Computed values

PtSe (space group P4_2/mmc) was studied in HSE06, where its magnetization M equals 0.00 Bohr magnetons per atom. Within r²SCAN, Ag4RhSc5 (space group P4/mmm) is found to have a reflectance dip wavelength of 510 nm and a dip reflectivity R_dip of 31 %. Within SevenNet-l3i5 (machine-learned potential), SrTiSi2O7 (space group Cmcm) (+1.5% uniaxial strain along [001], other dimensions held) is found to have a strain energy of 2.298 meV/atom and a uniaxial stress (tension positive) of 3.769 GPa. Within r²SCAN, Sr2Pt3 (space group Cmce) is found to have a mean Bader effective charge QB of Sr of 1.39 e and a mean Bader effective charge QB of Pt of -0.92 e.